Computed values

Sc<sub>2</sub>CrRu<sub>5</sub>B<sub>2</sub> (P4/mbm) by r2SCAN → bulk modulus 246 GPa
RbCoO<sub>2</sub> (I-42d) by r2SCAN → Neel temperature 786 K, mean field temperature 1200 K, magnon bandwidth 185 meV, fastest magnon speed 60 km/s